DFT results

| Crystal | Space group | Method | Result |
|---|---|---|---|
| cubic CrCsF6Rb2 | Fm-3m | HSE06 | conventional cell volume (40 atoms) 822.4 Å³ |
| HfWN3 | Pnma | PBEsol | unit cell volume 215.8 Å³; number of formula units Z 4 |
| Sc2HfAl2C4 | R-3m | r2SCAN | unit cell volume (hexagonal axes) 327.0 Å³; number of atoms in the cell 27 |
| orthorhombic Ni5RuTa2 | Cmmm | HSE06 | volume of the unit cell (16 atoms) 198.0 Å³; volume per atom 12.38 Å³ |
| Ba2Fe6O11 | C2 | HSE06 | unit-cell volume (Z = 2) 588.2 Å³ |
| M-carbon (C) | - | Tersoff (force field) | volume of the conventional unit cell 97.18 Å³; number of atoms in the cell 16; volume per atom 6.074 Å³ |
| orthorhombic KNbO3 | Amm2 | r2SCAN | unit cell volume (Z = 2) 130.2 Å³ |
| trigonal Ba3Li5Zn4 | P3m1 | r2SCAN | conventional cell volume 333.1 Å³; number of atoms in the cell 12 |